1. ZnBe2S3 [Cc]: optB86b-vdW ΔEf -1.1 eV/atom
2. KNa5P2 [Immm, No. 71]: r²SCAN+rVV10 shifted to the HSE06 gap index of refraction along a at a wavelength of 589 nm 2.71, refractive index along the b axis at 589 nm 2.64, refractive index nc at 589 nm 2.92
3. ZrRuRhZn [Pmmm, No. 47]: r2SCAN meta-GGA intrinsic resistivity at 300 K 18 uOhm cm
4. Si2S3O [C2, No. 5]: WC mixing enthalpy with respect to I-42d SiS2 and I-42d SiO2 72.11 meV per atom
5. TiSi2C3(11-20) slab [P3m1, No. 156], 7.8 Å film: r2SCAN meta-GGA calculated minimum vertical band gap 0.965 eV
6. gillespite II (BaFeSi4O10): r²SCAN+U average iron spin moment with its induced spin polarisation included 4 Bohr magnetons
7. Ca2NiIrO6 [P21/c]: r²SCAN+U stiffness matrix element C11 230 GPa, stiffness matrix element C12 121 GPa, stiffness matrix element C13 105 GPa, stiffness matrix element C22 244 GPa, stiffness matrix element C23 110 GPa, stiffness matrix element C33 257 GPa
8. Ca2Au3Ge2 [C2/m]: r2SCAN meta-GGA plasma energy 3.50 eV, Fermi velocity vF (rms) 5.66 ×10⁵ m/s, ρ·λ 24.8 ×10⁻¹⁶ Ω m², minimum plasma energy ħω_p 2.71 eV, maximum plasma energy ħω_p 4.01 eV, product of resistivity and electron mean free path along the most favourable axis 19.3 ×10⁻¹⁶ Ω m²